DFT results

Calculations on K4GaBr5 (I4) with r2SCAN0 yield a volume of the conventional unit cell of 704.1 Å³ and a number of atoms in the cell of 20. Calculations on Nb2SiGeSe2 (P-4m2) with optB88-vdW yield a volume of the conventional unit cell of 117.3 Å³ and a number of formula units Z of 1. Calculations on Ta2Mn (I4/mmm) with DFT-r2SCAN yield a volume of the conventional unit cell (6 atoms) of 92.82 Å³. With DFT-r2SCAN, we obtain for BiCu3Ni4O12 (Im-3) a volume of the conventional unit cell of 373.2 Å³ and a number of atoms in the cell of 40. With DFT-r2SCAN, we obtain for ZrTi2Ni3PdAs4 (Pm) a volume of the conventional unit cell (11 atoms) of 173.4 Å³. With DFT-PBEsol, we obtain for Ga2InPAs2 (P3m1) a volume of the conventional unit cell (Z = 2) of 282.8 Å³. With DFT-r2SCAN, we obtain for PtHfIrO6 (Pca2_1) a volume of the conventional unit cell (36 atoms) of 402.8 Å³. Calculations on NbMoB2 (Amm2) with DFT-PBEsol yield a volume of the conventional unit cell of 85.16 Å³ and a number of atoms in the cell of 8. Calculations on Ta5Ge3 (P6_3/mcm) with DFT-r2SCAN yield a volume of the conventional unit cell of 265.6 Å³, a number of formula units Z of 2 and a volume per atom of 16.60 Å³. With r2SCAN+rVV10, we obtain for BaIr4Sn2Sb10 (C2/m) a volume of the conventional unit cell (Z = 2) of 819.7 Å³ and a volume per atom of 24.11 Å³. Calculations on Y3N2H3 (R-3m) with SCAN yield a volume of the conventional unit cell (hexagonal axes, Z = 3) of 273.8 Å³. Calculations on Hf2Se (P6_3/mmc) with HSEsol yield a volume of the conventional unit cell (Z = 2) of 122.1 Å³ and a volume per atom of 20.34 Å³. Calculations on Kr (Fm-3m) with r2SCAN+D3(BJ)-ATM+SOC yield a volume of the conventional unit cell (4 atoms) of 186.5 Å³. With DFT-PBEsol, we obtain for Cd6S2SeTe3 (P3m1) a volume of the conventional unit cell of 355.4 Å³ and a number of formula units Z of 1. Calculations on BeBrCl (Ima2) with PET-OMAD-S+D3(BJ) (machine-learned potential) yield a volume of the conventional unit cell of 273.0 Å³ and a number of formula units Z of 4. Calculations on Lu5Se4P (I4/mmm) with SOGGA11 yield a volume of the conventional unit cell of 448.4 Å³ and a number of atoms in the cell of 20. With EAM (force field), we obtain for CoNi4Cu5 (C2/m) a volume of the conventional unit cell of 227.2 Å³, a number of atoms in the cell of 20 and a volume per atom of 11.36 Å³. Calculations on MgV2O4 (Cmcm) with DFT-HSE06 (remark: not the ground state; doubtful) yield a volume of the conventional unit cell of 271.4 Å³, a number of atoms in the cell of 28 and a volume per atom of 9.694 Å³. With DFT (LDA), we obtain for Sc3Al4Ge2 (P-62m) a volume of the conventional unit cell of 152.8 Å³ and a number of formula units Z of 1. Calculations on Sc2Pt9Ag (P4/mmm) with DFT-r2SCAN yield a volume of the conventional unit cell (12 atoms) of 188.6 Å³. With r2SCAN+rVV10, we obtain for PbLa2Cl8 (C2/m) a volume of the conventional unit cell (Z = 2) of 554.4 Å³. With DFT-r2SCAN, we obtain for TiNi2B4 (Immm) a volume of the conventional unit cell (Z = 2) of 114.7 Å³. With MACE-MPA-0 (machine-learned potential), we obtain for GeSi2S6 (C222) a volume of the conventional unit cell (Z = 2) of 519.1 Å³. Calculations on CuVO4 (C2/c) with r2SCAN+U yield a volume of the conventional unit cell (24 atoms) of 298.1 Å³. With MACE-MPA-0+D3(BJ) (machine-learned potential), we obtain for HfGeSi4N8 (Pm) a volume of the conventional unit cell of 163.1 Å³ and a number of formula units Z of 1. With vdW-DF3-opt1, we obtain for CO2 (P4_2/mnm) a volume of the conventional unit cell of 80.38 Å³ and a number of atoms in the cell of 6. With WC, we obtain for Si-XII a volume of the conventional unit cell (hexagonal axes, 24 atoms) of 430.4 Å³. Calculations on Li3ReH6 (Fm-3m) with DFT-r2SCAN yield a volume of the conventional unit cell of 351.5 Å³, a number of atoms in the cell of 40 and a volume per atom of 8.788 Å³. With r2SCAN-L, we obtain for Ni2AgGa2 (P-3m1) a volume of the conventional unit cell of 73.89 Å³ and a number of formula units Z of 1. Calculations on Au with DFT-PBEsol yield a volume of the conventional unit cell of 68.07 Å³, a number of atoms in the cell of 4 and a volume per atom of 17.02 Å³. Calculations on Pd2Mg3 (P-3m1) with WC yield a volume of the conventional unit cell (Z = 1) of 92.70 Å³ and a volume per atom of 18.54 Å³. Calculations on wurtzite GaAs (P63mc) with rev-vdW-DF2 yield a volume of the conventional unit cell (4 atoms) of 93.33 Å³.